Simulation summary

BaCuSb (P63/mmc) was studied in r²SCAN, where its total magnetic moment per formula unit equals 0.00 μB.
TiRh5 (P4/mmm) was studied in r²SCAN, where its total magnetic moment per formula unit equals 0.00 μB.
Y2SeS2 (C2/c) was studied in r²SCAN+rVV10, where its total magnetic moment per formula unit equals 0.00 μB.
Within r²SCAN, Ba16Ag8Sc7GaO32 (I4/mmm) is found to have a total magnetic moment per formula unit of 0.00 μB.